Al0.3125Ga0.6875As/GaAs0.875Sb0.125 on GaAs(110) by HSE06 with spin–orbit coupling -> CBM of GaAs0.875Sb0.125 relative to Al0.3125Ga0.6875As -0.240 eV, VBM of Al0.3125Ga0.6875As relative to GaAs0.875Sb0.125 -0.406 eV, theoretical band gap of Al0.3125Ga0.6875As 1.719 eV, theoretical band gap of GaAs0.875Sb0.125 1.073 eV
TiMoP2 (space group Imm2, no. 44) by r2SCAN meta-GGA -> heat of formation -0.98 eV/atom